Simulation summary

Task: estimate the DFT-r2SCAN result for a neutral vacancy on the strontium sublattice in Ba3SrBiO6 (R-3) (Sr-rich).
Answer: change in net magnetic moment 0.0 Bohr magnetons

Q: What does r2SCAN+U give for a neutral Co vacancy in Co3(BO3)2 (Pnnm) (site 2a at 0 0 0, Co-rich)?
A: The change in net magnetic moment is -5 Bohr magnetons.

Task: estimate the r2SCAN+U result for a neutral vacancy on the fluorine sublattice in Na3VF6 (P21/c) (site 4e at 0.26 0.72 0.43, F-rich).
Answer: change in net magnetic moment 1 Bohr magnetons

Task: estimate the r2SCAN+U result for a neutral vacancy on the iron sublattice in Ruddlesden–Popper Sr2FeO3F (Fe-rich).
Answer: change in net magnetic moment 2 Bohr magnetons

Task: estimate the r2SCAN+U+rVV10 result for a neutral vacancy on the chlorine sublattice in Rb3Mn2Cl7 (I4/mmm) (site 8g at 0 0.5 0.09, Cl-rich).
Answer: change in net magnetic moment 1 Bohr magnetons

Task: estimate the DFT-r2SCAN result for a neutral vacancy on the zinc sublattice in Zn4V2O9 (P21) (site 2a at 0.28 0.7 0.39, Zn-rich).
Answer: change in net magnetic moment 0.0 Bohr magnetons

Task: estimate the DFT-r2SCAN result for a neutral vacancy on the silicon sublattice in Be2GeSiP4 (I-4) (Si-rich) (remark: ends as P on Si's site beside a vacancy of P).
Answer: change in net magnetic moment 0.0 Bohr magnetons